Computed values

Calculations on MgLa2SnO6 (space group R-3) with r2SCAN+D3(BJ)-ATM yield a volume of the unit cell (hexagonal axes, Z = 3) of 383.9 Å³ and a volume per atom of 12.80 Å³. Calculations on GeHg2SnO5 (space group P3m1) with PBE+D3(BJ) yield a unit-cell volume (9 atoms) of 133.0 Å³. With r²SCAN, we obtain for SrCaSi2N4 (space group P2_1) a unit-cell volume of 213.3 Å³, a number of atoms in the cell of 16 and a volume per atom of 13.33 Å³. With GGA-PBE, we obtain for Mg4CuSe5 (space group I4/mmm) a volume of the conventional unit cell of 412.0 Å³ and a number of formula units Z of 2. With PET-OMAD-S (machine-learned potential), we obtain for Sc2MgS4 thiospinel a unit cell volume (56 atoms) of 1184 Å³. Calculations on Sn4Ge4SeSTe6 (space group Cm) with r2SCAN+rVV10 yield a conventional cell volume of 918.0 Å³, a number of formula units Z of 2 and a volume per atom of 28.69 Å³. Calculations on Sc4CoSe (space group Pnma) with r²SCAN yield a cell volume of 464.9 Å³, a number of formula units Z of 4 and a volume per atom of 19.37 Å³. With GGA-PBEsol, we obtain for HfO2 (hafnium oxide) (space group C2/m) a volume of the conventional unit cell (Z = 6) of 256.3 Å³. Calculations on NaLi2In3Rh4F24 (space group R-3) with r²SCAN yield a conventional cell volume (hexagonal axes) of 1280 Å³ and a number of formula units Z of 3. With PET-OMat-S (machine-learned potential), we obtain for Ag3Au2Bi (space group R32) a conventional cell volume (hexagonal axes, Z = 3) of 359.5 Å³. Calculations on K2Ce(PO4)2 (space group I4_1/amd) with SCAN yield a cell volume V (52 atoms) of 825.8 Å³ and a volume per atom of 15.88 Å³. With r²SCAN, we obtain for Tl3MoCl5 (space group C2) a cell volume of 1092 Å³ and a number of atoms in the cell of 36. With PBE+U, we obtain for RbFeF4 (space group Pmmn) a unit cell volume (Z = 4) of 389.5 Å³ and a volume per atom of 16.23 Å³. Calculations on Ba2Pt (space group P-3m1) with r2SCAN+rVV10 yield a cell volume (3 atoms) of 133.9 Å³. With r2SCANh, we obtain for Ca2TiO4 (space group P4_122) a unit cell volume of 376.0 Å³ and a number of formula units Z of 4. With OFR2, we obtain for La3SnO (space group Pm-3m) a volume of the conventional unit cell (Z = 1) of 125.5 Å³. With r2SCAN+rVV10, we obtain for VAg3 (space group Pm-3m) a cell volume V of 68.11 Å³, a number of atoms in the cell of 4 and a volume per atom of 17.03 Å³. Calculations on Sc2O (space group P-3m1) with SevenNet-l3i5 (machine-learned potential) yield a unit cell volume (Z = 1) of 45.44 Å³. With r²SCAN, we obtain for Zr6Re2Os (space group Cmcm) a cell volume of 704.9 Å³, a number of atoms in the cell of 36 and a volume per atom of 19.58 Å³. Calculations on SrIF (strontium fluoroiodide) (space group R-3m) with r²SCAN yield a unit cell volume (hexagonal axes, 18 atoms) of 546.8 Å³. Calculations on K2InGaH4 (space group Amm2) with MACE-MPA-0 (machine-learned potential) yield a volume of the unit cell of 330.4 Å³ and a number of formula units Z of 2. With r²SCAN, we obtain for Hf2Fe3Co (space group R-3m) a unit-cell volume (hexagonal axes, Z = 3) of 258.1 Å³. With GGA-PBE, we obtain for CsH2PO4 (space group P21/m) a unit cell volume (16 atoms) of 245.7 Å³ and a volume per atom of 15.36 Å³. With AM05, we obtain for monoclinic MoO2 (space group P21/c) a cell volume of 130.1 Å³, a number of formula units Z of 4 and a volume per atom of 10.84 Å³.